Computed values

When B replacing Ga adjacent to N replacing As in gallium(III) arsenide is calculated with HSE06, the association energy for E_F at the VBM (energy released on pairing) is -0.63 eV, the association energy for E_F at midgap (energy released on pairing) is -0.63 eV and the association energy for neutral defects (energy released on pairing) is -0.63 eV.
When Cs3CaV2O8 (#12) is calculated with r²SCAN, the Ca 3d projected DOS at the Fermi level (states/eV per Ca atom) is 0.019, the V 3d projected DOS at the Fermi level (states/eV per V atom) is 0.010 and the O 2p projected DOS at the Fermi level (states/eV per O atom) is 0.74.
When K4Na2Li2TeSe3 (Fmm2) is calculated with r2SCAN+D4, the electron effective mass m* is 0.28 m₀.
When the (010) surface of Ba2HgAsSb (P21/m) (7.1 Å film) is calculated with HLE16, the surface ionisation energy is 3.96 eV.
When In5PSb4 (#82) (P = 3 GPa) is calculated with r²SCAN, the cell volume per atom is 31.3 A^3/atom.
We ran r2SCAN+rVV10 on SrN2I2 (#12) and found that its mean Bader basin volume V_Bader of Sr is 20.4 Å3, its mean Bader basin volume V_Bader of N is 19.8 Å3 and its mean Bader basin volume V_Bader of I is 56.7 Å3.
When La2Se2HF (#187) is calculated with LDA (remark: without LO-TO splitting), the highest Γ-point phonon frequency is 984 cm^-1.
We ran r²SCAN on Sc10Ge3Sb3 (#189) and found that its reflectivity (450 nm) is 41 %, its reflectivity (550 nm) is 45 %, its reflectivity (633 nm) is 47 % and its reflectivity (650 nm) is 47 %.